{"formula": "Mn₂YBaO₅", "sg": "P4/nmm", "xc": "r²SCAN", "magnetic moment [μB per formula unit]": 0.00}
{"formula": "Sn₅Mg₂Te₈", "sg": "P3̄m1", "xc": "PBEsol", "total magnetic moment [μB per formula unit]": 0.00}
{"formula": "AgSr", "sg": "Pnma", "xc": "r²SCAN", "magnetic moment per formula unit [μB]": 0.00}
{"formula": "Zn₃LiSe₄", "sg": "I4̄2m", "xc": "r²SCAN+rVV10", "net moment [μB per formula unit]": 0.00}
{"formula": "Hf3VO8", "sg": "C2/m", "xc": "AM05", "remark": "another spin order may be lower", "net moment per formula unit [μB]": 1.00}
{"formula": "Al₆TcTi", "sg": "P4/mmm", "xc": "r²SCAN", "remark": "the magnetic order is undecided", "net moment [μB/formula unit]": 0.00}
{"formula": "Co₅Cr", "sg": "C2/m", "xc": "PBEsol+SOC", "remark": "doubtful", "total magnetic moment per formula unit [μB]": 3.91}
{"formula": "EuCo4P3", "sg": "P4/mmm", "xc": "PBEsol", "remark": "another spin order may be lower", "total magnetic moment [μB/formula unit]": 6.85}
{"formula": "Zn₂NH₂Br₃", "sg": "Pc", "xc": "r²SCAN+rVV10", "magnetic moment [μB per formula unit]": 0.00}
{"formula": "Co₃Ni₂O₈", "sg": "C2/m", "xc": "r²SCAN", "total magnetic moment [μB per formula unit]": 0.00}
{"formula": "Al₂PtCo₅", "sg": "Amm2", "xc": "r²SCAN", "remark": "another spin order may be lower", "net moment [μB per formula unit]": 7.67}
{"formula": "WAlDyO₆", "sg": "Pna2₁", "xc": "r²SCAN", "remark": "4f moments left out", "total magnetic moment [μB/formula unit]": 0.00}
{"formula": "VSbO₄", "sg": "Pnna", "xc": "r²SCAN", "total spin moment [μB per formula unit]": 0.00}
{"formula": "HfAs2O7", "sg": "Cc", "xc": "r²SCAN", "net moment per formula unit [μB]": 0.00}
{"formula": "HfZrTi2V2Ru2", "sg": "P-4m2", "xc": "HSEsol", "magnetic moment per formula unit [μB]": 0.00}
{"formula": "FeNb₃Ta₂", "sg": "Cm", "xc": "WC", "net magnetic moment per formula unit [μB]": 0.22}